Calculated properties

MnHgSSe in #156; GGA-PBEsol (remark: not the ground state); volume of the unit cell (Z = 1): 99.80 Å³
CdMg3O4 in Cm; MACE-MPA-0+D3(BJ) (machine-learned potential); volume of the unit cell (16 atoms): 206.4 Å³
BGaAl2Sb4 in Cm; PET-MAD-S 1.6 (machine-learned potential); volume of the unit cell (16 atoms): 418.5 Å³
TaZr2TiN2 in #38; WC; volume of the unit cell (12 atoms): 170.0 Å³
RuCuGa2 in #225; r2SCAN meta-GGA; volume of the unit cell (Z = 4): 214.3 Å³
Ca2Mn7P4 in #31; r2SCAN meta-GGA; volume of the unit cell: 412.9 Å³; number of atoms in the cell: 26
CaZr(PO4)2 in Pnma; r2SCAN meta-GGA; volume of the unit cell: 613.0 Å³; number of formula units Z: 4
LaAgSi2 in Cmcm; r2SCAN meta-GGA; volume of the unit cell: 327.5 Å³; number of atoms in the cell: 16
cuprous chromite (CuCrO2) in #12; SevenNet-l3i5 (machine-learned potential); volume of the unit cell (8 atoms): 91.84 Å³
Al2B5N4As3 in #160; r2SCAN+rVV10; volume of the unit cell (hexagonal axes): 452.3 Å³; number of atoms in the cell: 42
Mg3GaN3 in #160; HSE06 hybrid DFT; volume of the unit cell (hexagonal axes, 21 atoms): 253.5 Å³; volume per atom: 12.07 Å³
Nb3MnP4 in P-3m1; r2SCAN meta-GGA; volume of the unit cell: 125.6 Å³; number of formula units Z: 1
La2YScO6 in #146; HSE06 hybrid DFT; volume of the unit cell (hexagonal axes, 30 atoms): 453.3 Å³
Ra2CdSeO6 in #225; GGA-PBEsol; volume of the unit cell (Z = 4): 562.4 Å³; volume per atom: 14.06 Å³
TaTi2C3 in #71; PET-MAD-S 1.6 (machine-learned potential); volume of the unit cell: 126.4 Å³; number of formula units Z: 2; volume per atom: 10.53 Å³
hafnium orthosilicate (HfSiO4) in #65; MACE-MPA-0+D3(BJ) (machine-learned potential); volume of the unit cell (12 atoms): 120.4 Å³